Calculated properties

## CrPd3Cu2 (Cmmm)
r2SCAN meta-GGA results
mean atomic volume: 13.7 A^3/atom

## Rb2ZrAs2S6 (P-3, No. 147)
r²SCAN+rVV10 results
formation energy: -1.08 eV/atom